Calculations on NaCuMnSe2 (P3m1) with r²SCAN yield an energy gain ΔE of the lowest spin order identified, collinear or noncollinear, vs. the candidate's own order of 11.0 meV per magnetic atom, a stabilisation energy of non-collinear magnetic order at fixed crystal structure of 11.9 meV per magnetic atom, an angle between the closest noncollinear magnetic moments of 120 deg, an energy lowering from the most stable collinear to a non-collinear spin structure of 11.0 meV per magnetic atom, an E(lowest coplanar or collinear) − E(noncoplanar) of 0.0 meV per magnetic atom and a ΔE = E(FM) − E(lowest order, noncollinear included) of 102 meV per magnetic atom.